Calculated properties

CaPdAu (space group Imma, #74); DFT (r2SCAN); bulk modulus B0 101 GPa
Fe3Pt (space group Fm-3m, #225); DFT (r2SCAN); bulk modulus B0 199 GPa
Zr3FeCo8 (space group R3m); DFT (r2SCAN); bulk modulus B0 173 GPa
zinc-blende BeSe (space group F-43m); AFQMC; bulk modulus B0 83 GPa; vs experimental value: bulk modulus 92.2 GPa
Pd4Pt2Au3 (space group C2/m, #12); DFT (r2SCAN); bulk modulus B0 191 GPa
YCo3Si7 (space group R-3c, #167); DFT (r2SCAN); bulk modulus B0 166 GPa
CsLiInBi (space group R3m); DFT-PBEsol; bulk modulus B0 17 GPa
Ge2MgSSe2 (space group P-3m1); DFT (r2SCAN); bulk modulus B0 66 GPa
Al7P4Sb3 (space group R3m, #160); DFT-PBEsol; bulk modulus B0 68 GPa
LaSc2In3 (space group P4/mmm, #123); DFT-PBEsol; bulk modulus B0 65 GPa
Y3AuO (space group Cmcm, #63); DFT (r2SCAN); bulk modulus B0 90 GPa
Cd2Ti4N3 (space group R-3m, #166); DFT (r2SCAN); bulk modulus B0 162 GPa